| Crystal | Symmetry | Functional | Remark | Result |
|---|---|---|---|---|
| triclinic Mn3Cr2Sn(PO4)6 | No. 1 | r²SCAN+U | - | volume of the conventional unit cell (36 atoms) 431.6 Å³; volume per atom 11.99 Å³ |
| rhombohedral Zr2Fe3Al | No. 166 | revTPSS | - | volume of the conventional unit cell (hexagonal axes, Z = 3) 261.5 Å³ |
| tetragonal Mn6PtNi | No. 123 | DFT-LDA | doubtful | volume of the conventional unit cell (8 atoms) 85.45 Å³; volume per atom 10.68 Å³ |
| rhombohedral Cs2K2ZnBiSb | No. 160 | GGA-PBEsol | - | volume of the conventional unit cell (hexagonal axes) 980.8 Å³; number of formula units Z 3 |
| tetragonal cadmium metatantalate (CdTa2O6) | No. 136 | HSE06 hybrid DFT | - | volume of the conventional unit cell (Z = 2) 223.8 Å³ |
| monoclinic Sc6As3P2Te | No. 12 | r2SCAN meta-GGA | - | volume of the conventional unit cell 497.0 Å³; number of formula units Z 2; volume per atom 20.71 Å³ |
| tetragonal KMgP | No. 129 | DFT-LDA | - | volume of the conventional unit cell 140.2 Å³; number of formula units Z 2 |
| monoclinic Ba2SbSiAs | No. 11 | r2SCAN meta-GGA | - | volume of the conventional unit cell 353.5 Å³; number of formula units Z 2; volume per atom 35.35 Å³ |
| hexagonal TiZr8 | No. 191 | r²SCAN+SOC | - | volume of the conventional unit cell (9 atoms) 201.3 Å³ |
| hexagonal Cu2GaFeO4 | No. 187 | MACE-MPA-0 (machine-learned potential) | - | volume of the conventional unit cell (Z = 2) 186.8 Å³ |
| monoclinic Fe3Au5CoNi | No. 6 | PET-OMat-S (machine-learned potential) | - | volume of the conventional unit cell (Z = 1) 149.1 Å³ |
| orthorhombic hafnium titanate (HfTiO4) | No. 65 | GGA-PBEsol | - | volume of the conventional unit cell (12 atoms) 135.7 Å³ |
| tetragonal Pb2AsVO6 | No. 123 | PET-OMat-S (machine-learned potential) | - | volume of the conventional unit cell (Z = 1) 124.5 Å³ |
| cubic NaMoIn2F6 | No. 225 | MS1 | - | volume of the conventional unit cell 650.8 Å³; number of formula units Z 4; volume per atom 16.27 Å³ |
| monoclinic MgPd3Au | No. 15 | r2SCAN meta-GGA | - | volume of the conventional unit cell (Z = 4) 313.4 Å³ |
| orthorhombic LaCrSe3 | No. 62 | r²SCAN+rVV10 | - | volume of the conventional unit cell (Z = 4) 448.6 Å³ |
| orthorhombic In4GaP4As | No. 44 | GFN1-xTB (tight binding) | - | volume of the conventional unit cell 515.2 Å³; number of atoms in the cell 20 |
| monoclinic Al6As4O15 | No. 15 | r2SCAN meta-GGA | - | volume of the conventional unit cell (100 atoms) 1290 Å³; volume per atom 12.90 Å³ |
| Li2PtSb | F-43m | DFT-LDA | - | volume of the conventional unit cell 240.1 Å³; number of formula units Z 4 |
| orthorhombic ScGa2N3 | No. 36 | r2SCAN meta-GGA | - | volume of the conventional unit cell (Z = 4) 294.5 Å³ |
| cubic Pt3Cd | No. 221 | GGA-PBEsol | - | volume of the conventional unit cell (4 atoms) 63.11 Å³ |
| tetragonal Hf4Cu3 | No. 139 | PET-OMAD-S (machine-learned potential) | - | volume of the conventional unit cell 240.1 Å³; number of formula units Z 2 |
| Hf2Ru2SiGe3 | Amm2 | GGA-PBEsol | - | volume of the conventional unit cell 252.3 Å³; number of atoms in the cell 16 |
| tetragonal RbK3Mn2F12 | No. 115 | r²SCAN+U | - | volume of the conventional unit cell 277.7 Å³; number of atoms in the cell 18; volume per atom 15.43 Å³ |
| hexagonal BaTi4Cu2 | No. 194 | r2SCAN meta-GGA | - | volume of the conventional unit cell 310.0 Å³; number of atoms in the cell 14; volume per atom 22.14 Å³ |
| monoclinic RbH2S3 | No. 5 | r²SCAN+rVV10 | - | volume of the conventional unit cell 566.6 Å³; number of formula units Z 4 |
| ReB2-type ruthenium diboride | - | r2SCAN meta-GGA | - | volume of the conventional unit cell (6 atoms) 53.32 Å³ |
| trigonal SrMg2Te3 | No. 164 | r2SCAN meta-GGA | - | volume of the conventional unit cell (Z = 1) 178.9 Å³ |
| Li2CaPbCl6 | R3 | PET-OMAD-S (machine-learned potential) | - | volume of the conventional unit cell (hexagonal axes) 701.4 Å³; number of formula units Z 3; volume per atom 23.38 Å³ |
| trigonal SnTeSe | No. 156 | r²SCAN+D3(BJ) | - | volume of the conventional unit cell (12 atoms) 348.7 Å³ |
| Rh4SnSb3 | Pm | r²SCAN+rVV10 | - | volume of the conventional unit cell 146.3 Å³; number of atoms in the cell 8 |
| orthorhombic Pb2HfTiO6 | No. 38 | GGA-PBE | - | volume of the conventional unit cell (20 atoms) 280.1 Å³; volume per atom 14.00 Å³ |